Computed values

r²SCAN predicts that Sc2SnO [P3121] has a net magnetic moment of 0.00 μB/formula unit.
r²SCAN predicts that Ti2MoSi6 [C222] has a magnetic moment per formula unit of 0.00 μB.
r²SCAN predicts that Lu2ZnO4 [Pmn21] has a magnetic moment of 0.00 μB/formula unit.
HSEsol predicts that RbTaBr6 [F-43m] has a magnetic moment of 0.00 μB/formula unit.
r2SCAN+rVV10 predicts that NiMnN [P4/mmm] has a magnetic moment per formula unit of 0.00 μB.
r²SCAN gives YPdPt2 [P4/mmm] a total spin moment of 0.00 μB per formula unit.
r²SCAN gives Cu9Hg2S7 [C2] a magnetic moment of 0.00 μB/formula unit.
r²SCAN predicts that Pd4Pb5 [R-3m] has a total magnetic moment per formula unit of 0.00 μB.
r²SCAN predicts that double perovskite Ba2YBiO6 [Fm-3m] has a net moment of 0.00 μB/formula unit.
PBEsol gives gadolinium cuprate [I4/mmm] (remark: other calculations of this phase find no net moment) a magnetic moment of 13.98 μB per formula unit.
r²SCAN predicts that InMn2Rh3 [P4/mmm] (remark: another spin order may be lower) has a magnetic moment of 8.92 μB per formula unit.
r²SCAN predicts that LiCu2F4 [Fd-3m] (remark: another spin order may be lower) has a magnetic moment of 1.00 μB/formula unit.
r²SCAN predicts that LiMgAlSi3As6 [P21] has a net magnetic moment of 0.00 μB per formula unit.
r²SCAN gives La5Si3 [I4/mcm] a magnetic moment per formula unit of 0.92 μB.
r2SCAN+U predicts that MnCrO3(OH) [P21] has a magnetic moment of 0.00 μB per formula unit.
r2SCAN+U predicts that barium nickelate [Pnma] has a net moment of 0.00 μB/formula unit.